Simulation summary

Crystal & Theory & Remark & Φ_Bn [eV] & Φ_Bp [eV] \\
\hline
bcc Li (100)/β-CdUO4 (010) interface & r2SCAN+rVV10 with HSE06 band edges & this method failed a lab check: a barrier's change between two metals on one substrate & 0.722 & 2.78 \\